r²SCAN+rVV10 gives monoclinic MgNbC2O5 (space group C2/m) a unit cell volume of 455.4 Å³, a number of atoms in the cell of 36 and a volume per atom of 12.65 Å³.
DFT-LDA predicts that CdI2-type GeS2 has a unit-cell volume of 55.72 Å³, a number of formula units Z of 1 and a volume per atom of 18.57 Å³.